Calculated properties

r2SCAN+U gives CaNi2O4 (P2/c, monoclinic) a Weiss constant θ of 10 K.
revTPSS predicts that La2Au2SbP (P3m1) (remark: doubtful: it includes the strain energy of another functional's geometry) has an E_form of -0.91 eV per atom.
DFT (r2SCAN) gives MgZn2O3 (Cc, monoclinic) a NLO coefficient d_powder of 4.54 pm/V, a maximum SHG coefficient d for parallel pump and harmonic polarizations of 6.57 pm/V and a nonlinear optical Miller delta δ_M of 0.232 pm/V.
hybrid DFT (HSE06) gives TiRh2Al5 (P2/m, monoclinic) a bulk modulus B of 150 GPa.
DFT (r2SCAN) gives the (101) surface of Zr4PtSi (P4/mcc) (4.2 Å film) a specific surface energy of 1.86 J/m2.
DFT (r2SCAN) predicts that LaAg2SnSi (I4mm, tetragonal) has a bulk modulus B of 84 GPa.
r2SCAN+rVV10 shifted to the HSE06 gap gives CsPbMgCl6 (P312) a computed absorption onset relative to the band gap of 0.16 eV, a direct-transition absorption onset at α = 10 × 10⁴ cm⁻¹ of 2.21 eV, a direct optical absorption coefficient α at λ = 589 nm of 2.4 per μm and an ideal solar conversion efficiency of a 0.5 micron thick PV cell without phonon-assisted absorption of 6.6 %.
DFT (r2SCAN) predicts that Hf4CuSnC2 (P-6m2, hexagonal) has a total DOS at the Fermi energy calculated with SOC of 0.62 per eV per atom.
PET-OMat-S (machine-learned potential) predicts that CsCr5Se8 (C2/m, monoclinic) (at p = 1 GPa) has a volume per atom of 22.1 Å^3/atom.
r2SCAN+U gives Cu2MgMn3O8 (P4332) an E_form of -1.81 eV per atom.
PET-OMat-S (machine-learned potential) predicts that LiSrP (P4/nmm, tetragonal) has a wavenumber of the lowest-lying optical phonon at the Brillouin zone centre (negative if imaginary) of 99.06 cm⁻¹, an average κ_L at 300 K of 3.395 W/(m K), a lattice thermal conductivity perpendicular to the c axis at 300 K of 3.726 W/(m K), a lattice thermal conductivity κ_L along c at 300 K of 2.733 W/(m K) and an average κ_L at 300 K (isotopically pure) of 3.442 W/(m K).
HSE06 + SOC gives GaAs0.3125Sb0.6875/AlAs0.5625Sb0.4375 on AlAs0.5625Sb0.4375(001) a conduction band offset ΔE_c (positive if lower in GaAs0.3125Sb0.6875) of 0.196 eV, a valence band offset ΔE_v (positive if lower in AlAs0.5625Sb0.4375) of 0.705 eV, a computed band gap of GaAs0.3125Sb0.6875 of 0.652 eV and a computed band gap of AlAs0.5625Sb0.4375 of 1.554 eV.
hybrid DFT (HSE06) gives a Cl substitutional on S in hafnium trisulfide (HfS3) (P21/m, monoclinic) (at (0.74, 0.25, 0.45) on a 2e lattice site) (remark: further charges may be stable) a donor level (0/+1) above E_v of 1.87 eV and a donor level (0/+1) below E_c of 0.10 eV.
r2SCAN + SOC gives CdZnO2 (P21) a magnitude of the valence-band spin splitting of 6 meV, a spin-orbit-induced spin splitting in the conduction band of 0.00 meV and a coefficient α of the linear-in-k spin splitting in the conduction band of 0.05 eV Å.
r2SCAN+rVV10 predicts that BaCaI4 (P2/c, monoclinic) has a work of adhesion to Ag(001) (r2SCAN+rVV10) of 0.35 J/m2, an interface energy with Ag(001) (r2SCAN+rVV10) of 1.16 J/m2 and a wetting ratio with the silver (001) surface calculated using r2SCAN with the rVV10 van der Waals correction of 0.14.
DFT (r2SCAN) gives Ca2Mg3Ir (P63/mmc, hexagonal) a CIELAB lightness L* of 82, an a* value of -1, a yellowness (b*) of -2 and a CIELAB chroma C* of 2.